Calculated properties

Within PET-OMAD-S (machine-learned potential), NbV2C (space group No. 63) is found to have a G_Hill of 131.2 GPa, a VRH-averaged elastic modulus E of 331.8 GPa, a Poisson's ratio (Voigt–Reuss–Hill average) of 0.264, an aggregate compressional wave velocity VP of 7.437 km s⁻¹, a transverse elastic wave velocity in the polycrystal of 4.209 km s⁻¹ and an elastic Debye temperature θD of 615.8 K.
BaSc2FeO6 (space group No. 148) was studied in CHGNet 0.3.0 (machine-learned potential), where its G_Hill equals 37.77 GPa, its VRH-averaged elastic modulus E equals 99.18 GPa, its elastic stiffness coefficient c11 equals 194.0 GPa, its elastic stiffness coefficient c12 equals 78.89 GPa, its elastic stiffness coefficient c13 equals 35.93 GPa and its elastic stiffness coefficient c33 equals 133.0 GPa.